{"compound": "BiCuS3", "space_group": "Pnma", "method": "r2SCAN", "S 3p-band center vs. VBM (occupied states) [eV]": -4.35}
{"compound": "Cs2LiSnBr5", "space_group": "Cmc21", "method": "r2SCAN+rVV10", "Br 4p-band center vs. VBM (occupied states) [eV]": -1.82}
{"compound": "KSmTe2", "space_group": "R-3m", "method": "r2SCAN+rVV10", "Te 5p-band center vs. VBM (occupied states) [eV]": -1.62}
{"compound": "KPbMnBr5", "space_group": "C2/c", "method": "r2SCAN+U+rVV10", "Mn 3d-band center vs. VBM (occupied states) [eV]": -3.27, "4p-projected electron count per Br site in the occupied bands": 5.6, "Br 4p-band center vs. VBM (occupied states) [eV]": -1.79}
{"compound": "Cu2CdSiSe2S2", "space_group": "Fmm2", "method": "r2SCAN", "Se 4p-band center vs. VBM (occupied states) [eV]": -3.59, "3p-projected electron count per S site in the occupied bands": 4.9, "S 3p-band center vs. VBM (occupied states) [eV]": -4.20}
{"compound": "CsLaVSe4", "space_group": "P2_1/m", "method": "r2SCAN+rVV10", "V 3d-band center vs. VBM (occupied states) [eV]": -2.68, "4p-projected electron count per Se site in the occupied bands": 4.6, "Se 4p-band center vs. VBM (occupied states) [eV]": -2.85}